Simulation summary

Formula; Space group; Method; r²SCAN energy gap without spin-orbit interaction [eV]
SrYAgS3; #63; r2SCAN; 2.12
Na3BaSr2Sb3; Amm2; r2SCAN; 1.39
Ca2ZrTiO6; #14; r2SCAN; 3.44
Ba3GeP4; Pnma; r2SCAN; 0.81
Ag3Mo3O9(AsO4); P-1; r2SCAN; 1.80
C22H18; #2; r2SCAN; 3.71
Fr2Te; #225; r2SCAN; 1.76
CeMg4N4; #12; r2SCAN; 1.59